Sr2MnOsO6 in C2/c
functional: r2SCAN
magnetic moment: 1.0 μB per formula unit

Cs<sub>3</sub>MoO<sub>4</sub> in P2<sub>1</sub>/m
functional: r2SCAN+U
net magnetisation per formula unit: 0.00 μB

6H-BaFeO<sub>3</sub>
functional: r2SCAN
magnetic moment: 3.33 μB/formula unit

Mn<sub>3</sub>Fe<sub>5</sub> in R32
functional: HSE06
remark: another spin order may be lower
magnetic moment: 26.78 μB/formula unit